First-principles data

Bi3SbSe3 (P21/m)
functional: PET-OMAD-S (machine-learned potential)
unit cell volume (14 atoms): 441.9 Å³

CdCr2TiO6 (R3)
functional: SevenNet-0 (machine-learned potential)
unit cell volume (hexagonal axes, Z = 3): 331.9 Å³

HfTaC2 (P4/nmm)
functional: DFT (PBE)
unit cell volume (8 atoms): 95.05 Å³

Hg8S5Se3 (P3m1)
functional: DFT (PBEsol)
unit cell volume: 428.8 Å³
number of formula units Z: 1

YAgOSe (R3m)
functional: MACE-MPA-0 (machine-learned potential)
remark: doubtful: it relaxed to a cell whose proportions differ from the given one's by over 8%
unit cell volume (hexagonal axes): 236.2 Å³
number of atoms in the cell: 12

Sc6Bi3TeS2 (C2/m)
functional: PET-MAD-S 1.6 (machine-learned potential)
unit cell volume: 557.2 Å³
number of atoms in the cell: 24

ZrVS4 (P-6m2)
functional: DFT-LDA
unit cell volume: 109.8 Å³
number of formula units Z: 1
volume per atom: 18.31 Å³

Cu2Si (Fm-3m)
functional: r2SCAN meta-GGA
unit cell volume: 164.6 Å³
number of atoms in the cell: 12

LaNi (P63/mmc)
functional: MACE-MPA-0 (machine-learned potential)
unit cell volume (Z = 2): 93.60 Å³
volume per atom: 23.40 Å³

wurtzite aluminium nitride
functional: DFT (PBEsol)
unit cell volume (4 atoms): 41.92 Å³

Sn4S3Se (Pmmm)
functional: r2SCAN meta-GGA
unit cell volume: 200.9 Å³
number of formula units Z: 1

TiSn3S3Se5 (Pm)
functional: HSE06+D3
unit cell volume: 296.6 Å³
number of formula units Z: 1
volume per atom: 24.71 Å³

HfTaGe2 (P4/mmm)
functional: MACE-MPA-0 (machine-learned potential)
unit cell volume: 74.80 Å³
number of formula units Z: 1
volume per atom: 18.70 Å³

Zr3TiIn2C2 (P3m1)
functional: SevenNet-l3i5 (machine-learned potential)
unit cell volume: 143.0 Å³
number of formula units Z: 1

Al2NP (P3m1)
functional: DFT-LDA
unit cell volume (Z = 1): 58.63 Å³

Ca6Mg16Zn7 (Fm-3m)
functional: r2SCAN meta-GGA
unit cell volume (116 atoms): 2634 Å³